Simulation summary

## Y3AsO7 (space group Cmcm)
r2SCAN results
E above hull: 33 meV atom⁻¹
atomisation energy per atom: 6.35 eV per atom
density: 5.53 g cm⁻³

## Nd2PrNa3Te6 (space group C2/m)
r2SCAN+rVV10 results
remark: 4f levels left out
E above hull: 0.0 meV atom⁻¹
density: 5.30 g cm⁻³
formation energy with SOC: -1.565 eV per atom

## C14H18BrNO4S (space group P21)
r2SCAN+rVV10 results
E above hull: 213 meV atom⁻¹
atomisation energy per atom: 4.63 eV per atom
density: 1.65 g cm⁻³

## MgBa3Ge2O8 (space group P-3)
r2SCAN results
E above hull: 6 meV atom⁻¹
atomisation energy per atom: 5.42 eV per atom
density: 5.62 g cm⁻³